Computed values

| Compound | Space group | System | Method | Remark | Result |
|---|---|---|---|---|---|
| Be2Si2As3P | #5 | substitutional O impurity at the P site, in the growth environment that most promotes this defect | r2SCAN with HSE06 band edges | - | E_f(q = +1, EF = E_VBM) 2.80 eV; E_f(q = 0, EF = E_VBM) 3.36 eV; E_f(q = -1, EF = E_VBM) 4.44 eV |
| CNAS (Ca3Al3NbSi2O14) | - | Al vacancy defect, in the growth environment that most promotes this defect | r2SCAN with HSE06 band edges | further charges may be stable | E_f(q = -3, EF = E_VBM) 11.89 eV |
| Ca2Al2Sn2O9 | #60 | Al on the Sn site, in the growth environment that most promotes this defect | r2SCAN with HSE06 band edges | - | E_f(q = -1, EF = E_VBM) 3.43 eV |
| ZnAlPSe | #160 | Se vacancy defect, in the growth environment that most promotes this defect | r2SCAN with HSE06 band edges | further charges may be stable | E_f(q = +2, EF = E_VBM) -0.14 eV; E_f(q = +1, EF = E_VBM) 1.26 eV; E_f(q = 0, EF = E_VBM) 2.28 eV; E_f(q = -1, EF = E_VBM) 4.62 eV; E_f(q = -2, EF = E_VBM) 6.96 eV; E_f(q = -3, EF = E_VBM) 10.45 eV |